Task: estimate the r²SCAN result for TiHf2VO8 (C222).
Answer: volume of the conventional unit cell 301.2 Å³, number of formula units Z 2 and volume per atom 12.55 Å³

Q: What does HSE give for Ba2CuSeO6 (I4/mmm)?
A: The volume of the conventional unit cell (20 atoms) is 254.4 Å³.

Q: What does mBEEF give for Sc2ZrN2 (Immm)?
A: The volume of the conventional unit cell (10 atoms) is 142.2 Å³.

Task: estimate the r2SCAN+rVV10 result for Sr3CuGe2 (Pnma).
Answer: volume of the conventional unit cell (Z = 4) 685.7 Å³

Q: What does r²SCAN give for Sr3Mg2In9 (Immm)?
A: The volume of the conventional unit cell is 771.4 Å³, the number of atoms in the cell is 28 and the volume per atom is 27.55 Å³.

Q: What does r²SCAN give for RbCr(SeO4)2 (P-3)?
A: The volume of the conventional unit cell (Z = 1) is 182.6 Å³.

Q: What does r2SCAN+rVV10 give for Cs4S5 (Cm)?
A: The volume of the conventional unit cell is 639.2 Å³ and the number of formula units Z is 2.

Task: estimate the r²SCAN result for MgZnO2 (R-3m).
Answer: volume of the conventional unit cell (hexagonal axes) 114.1 Å³ and number of atoms in the cell 12

Task: estimate the GGA-PBEsol result for HfWN2 (P-6m2).
Answer: volume of the conventional unit cell 49.72 Å³ and number of formula units Z 1

Task: estimate the r2SCAN+rVV10 result for CaAgCl3 (C2/m).
Answer: volume of the conventional unit cell (Z = 4) 515.8 Å³

Task: estimate the HSE result for Sr2PdAl2Ga (P-6m2).
Answer: volume of the conventional unit cell (6 atoms) 155.0 Å³ and volume per atom 25.83 Å³

Task: estimate the MACE-MPA-0 (machine-learned potential) result for Ba2PbTiO6 (Fm-3m).
Answer: volume of the conventional unit cell 585.1 Å³ and number of formula units Z 4